Calculated properties

Task: estimate the r2SCAN result for RbCrSe2 (R3m, rhombohedral).
Answer: total magnetic moment 3.0 μB/formula unit

Task: estimate the PBEsol result for CoMo4S8 (P3m1, trigonal) (remark: the magnetic order is undecided).
Answer: magnetic moment 0.51 μB per formula unit

Task: estimate the HSE06 result for Mn2Co4AlGe (R-3m, rhombohedral).
Answer: net moment 14.21 μB/formula unit

Q: What does r²SCAN+rVV10 give for sodium peroxide (Na2O2) (P6/m, hexagonal)?
A: The magnetic moment per formula unit is 0.00 μB.

Q: What does N12 give for Ti2Co (I4/mmm, tetragonal)?
A: The magnetic moment per formula unit is 0.25 μB.

Task: estimate the r2SCAN result for Ac2Pd6Si (P-3m1, trigonal).
Answer: magnetic moment 0.00 μB per formula unit

Q: What does LDA give for Zn3InFeO6 (R3m, rhombohedral) (remark: other calculations of this phase find no net moment)?
A: The magnetic moment per formula unit is 2.65 μB.

Task: estimate the r2SCAN result for ErZnSn (P63/mmc) (remark: another spin order may be lower).
Answer: magnetic moment per formula unit 2.82 μB